C₃NV₂Zr₂ (space group R3̄m) by vdW-DF2 -> cell volume (hexagonal axes, Z = 3) 274.6 Å³
Ge₃SiSn₄ (space group Cm) by DFT-r2SCAN -> cell volume 455.4 Å³, number of formula units Z 2
CdO (space group P63/m) by DFT-PBEsol -> cell volume 232.7 Å³, number of atoms in the cell 12
Cd₂SeTe₂Zn (space group Imm2) by PET-OMAD-S (machine-learned potential) -> cell volume (Z = 2) 359.8 Å³
C₄VW₃ (space group Cmm2) by DFT-HSE06 -> cell volume (Z = 2) 159.7 Å³
Al₄FeMnN₆ (space group R3m) by DFT-r2SCAN -> cell volume (hexagonal axes) 381.6 Å³, number of formula units Z 3
AgAlCo₂ (space group P6̄m2) by PET-OMat-S (machine-learned potential) -> cell volume 53.48 Å³, number of formula units Z 1, volume per atom 13.37 Å³
La₂Ni₂Se₅ (space group Cmc2₁) by r2SCAN+rVV10 -> cell volume (Z = 4) 820.4 Å³
F₂OPt (space group Pnnm) by r2SCAN+rVV10 -> cell volume 187.7 Å³, number of formula units Z 4
Ac₂PbS₄ (space group I4̄2d) by r2SCAN+rVV10 -> cell volume (28 atoms) 725.2 Å³, volume per atom 25.90 Å³
SSe₃Sn₃Te₂ (space group P3m1) by r2SCAN+rVV10 -> cell volume (9 atoms) 250.0 Å³, volume per atom 27.78 Å³
RbAlTi2O6 (space group C2/c) by DFT-r2SCAN -> cell volume 614.8 Å³, number of formula units Z 4
Cr₂V₅Zr (space group I4/mmm) by r2SCAN+rVV10 -> cell volume 217.7 Å³, number of formula units Z 2
CMn₄MoOsZn₂ (space group Pmmm) by revTPSS -> cell volume 109.2 Å³, number of formula units Z 1, volume per atom 12.13 Å³
As₃Ba (space group P2₁/c) by DFT-HSE06 -> cell volume 465.6 Å³, number of atoms in the cell 16
BaCuSi (space group P6₃/mmc) by DFT-r2SCAN -> cell volume (Z = 2) 150.8 Å³, volume per atom 25.13 Å³
K₂MgSSe₃Zr (space group P1) by DFT-r2SCAN -> cell volume (16 atoms) 407.6 Å³
Ga3AlNAs3 (space group Cm) by MACE-MPA-0 (machine-learned potential) -> cell volume 321.9 Å³, number of atoms in the cell 16
In3GaP4 (space group Amm2) by PBE+D3(BJ) -> cell volume 386.8 Å³, number of atoms in the cell 16
Al₂GaInO₆ (space group R3) by MACE-MPA-0 (machine-learned potential) -> cell volume (hexagonal axes, 30 atoms) 301.5 Å³, volume per atom 10.05 Å³
NbCd3 (space group Pm-3m) by MACE-MPA-0 (machine-learned potential) -> cell volume (4 atoms) 78.16 Å³, volume per atom 19.54 Å³
Pt₃Si₂ (space group R3̄m) by DFT-PBEsol -> cell volume (hexagonal axes) 481.3 Å³, number of atoms in the cell 30
NbTi (space group Cmmm) by DFT-r2SCAN -> cell volume 69.32 Å³, number of formula units Z 2, volume per atom 17.33 Å³
Sr2Ni4Mg3Zn3 (space group P6/mmm) by DFT-r2SCAN -> cell volume 221.6 Å³, number of formula units Z 1